| Formula | Space group | System | Method | Remark | Result |
|---|---|---|---|---|---|
| orthorhombic Hf4 Sb4 Si8 Te4 Tl1 Zr4 | #65 | - | r2SCAN+rVV10 | - | shear modulus 43 GPa; Young's modulus (Y) 106 GPa |
| monoclinic Al3 Co1 Y3 | #12 | - | r2SCAN meta-GGA | - | N(E_F) 0.65 per eV per atom |
| hexagonal Al1 Gd3 S7 Zn1 | #173 | - | r2SCAN meta-GGA | - | dω/dP of the highest-frequency phonon 8.4 cm-1/GPa; mode Grüneisen parameter of the highest-frequency phonon 1.03; minimum mode Grüneisen parameter for frequencies at or above 50 cm-1 -0.09; K 57 GPa |
| orthorhombic Lu2 O6 W1 | #19 | O_{i} defect | r2SCAN with HSE06 band edges | - | zero-phonon line for electron capture in charge state -1 2.51 eV; reorganization energy for electron capture by the q = -1 defect 1.68 eV; mean phonon energy E_ph for capture of an electron by the -1 charge state 61 meV; classical ΔE_b for nonradiative electron capture at charge -1 0.10 eV; photoluminescence peak energy for radiative recombination of a conduction-band electron with the defect in charge state -1 0.83 eV; emission linewidth at 300 K for electron capture by the -1 charge state 0.83 eV |
| orthorhombic P1 Te1 Y1 | #62 | - | r2SCAN meta-GGA | - | Te 5p orbital occupancy per atom 4.5; tellurium 5p band centre (filled states only, Fermi level at zero) -2.76 eV |
| monoclinic Al1 Ba2 Pd6 Sn1 | #12 | - | r2SCAN meta-GGA | - | ρλ figure of merit along the worst transport axis 36.7 ×10⁻¹⁶ Ω m² |
| Na2Cu2PoO6 | C2/m | - | r2SCAN meta-GGA | - | separation of the two highest valence bands in the VBM spin channel 0.02 eV |
| Mg5Au6Ge | Cmmm | - | r2SCAN meta-GGA | - | spectral extent of optical hyperbolicity 0.00 eV; average interband contribution to Im(ε) in the 800–2500 nm range 66 |
| wollastonite (CaSiO3) | P-1 | - | r2SCAN meta-GGA | - | per cent change in a-axis length for a unit-cell volume change of 1 per cent 0.35; Δb/b (%) per 1% ΔV/V 0.26; Δc/c (%) per 1% ΔV/V 0.41 |
| trigonal Mg2 Ni1 O3 | #164 | - | r2SCAN+U | - | Ni NQCC (absolute value) 0.442 MHz; highest nuclear quadrupole resonance frequency of nickel 0.221 MHz |
| orthorhombic Ba1 Cs2 Np1 O5 | #71 | - | r2SCAN+U | - | ΔE_f -2.7 eV/atom |
| triclinic AgScCr2O8·2H2O | #2 | (01-1) surface, terminated by H over a half-occupied layer of Ag and OH | r2SCAN meta-GGA | - | vertical relaxation of surface hydrogen (negative towards the centre of the slab) -0.92 Å |
| a-HfO2 covered by crystalline Ti3Mo, with 4.5 O/nm² at the interface | - | - | r2SCAN with HSE06 band edges | a learned potential made the glass; doubtful | Schottky barrier to the valence band 4.231 eV |
| triclinic B2 Ba1 Mo1 O6 | #2 | (100) surface, terminated by a half-occupied layer of O over B, O, a half-occupied layer of O and BaMo, from the bulk band edges | r2SCAN+U | - | surface ionization potential (IP) 6.1 eV |
| cubic K2MnF6 | - | - | r2SCAN with spin–orbit coupling | - | MCA constant -0.013 MJ/m³; E_MCA -0.011 meV per magnetic atom |
| monoclinic Ge1 Hf1 Hg1 O5 | #15 | - | r2SCAN meta-GGA | - | average volume of mercury atoms by Bader partitioning 20.6 Å^3; average volume of hafnium atoms by Bader partitioning 9.9 Å^3; average volume of germanium atoms by Bader partitioning 8.1 Å^3; average volume of oxygen atoms by Bader partitioning 15.1 Å^3 |